Simulation summary

- ordered Ga0.25Al0.75N (I-42m), biaxially strained by -3% in the (100) plane: AM05 (remark: doubtful) electron effective mass m* 0.38 mₑ
- GaAlSb2 (P-4m2): r2SCAN electron effective mass m* 0.08 mₑ
- Tl2PtSiS4 (I4/mcm): r2SCAN+rVV10 electron effective mass m* 0.37 mₑ
- 2H-stannic sulfide (P-3m1), biaxially strained by +2% in the (0001) plane: LDA electron effective mass m* 0.36 mₑ
- GeC (R-3m), +2.4% uniaxial strain along [0001], other dimensions held: PBE+D3 electron effective mass m* 0.29 mₑ
- zincblende gallium monophosphide (F-43m): r2SCAN electron effective mass m* 0.31 mₑ; vs expt.: electron mass 0.254 m_e
- KO3Br (R3m), biaxially strained by +1.2% in the (0001) plane: GLLB-SC electron effective mass m* 0.73 mₑ
- Al2PSb (P-4m2): LAK (remark: doubtful) electron effective mass m* 0.27 mₑ
- w-BN (P63mc), -1.6% biaxial strain in the (11-20) plane: PBE electron effective mass m* 0.40 mₑ
- InGaO3 (R3m): r2SCAN electron effective mass m* 0.23 mₑ
- YGaN2 (P-4m2), +0.75% biaxial strain in the (110) plane: PBEsol electron effective mass m* 0.22 mₑ
- ordered Cd0.5Zn0.5S (P-4m2): LDA electron effective mass m* 0.13 mₑ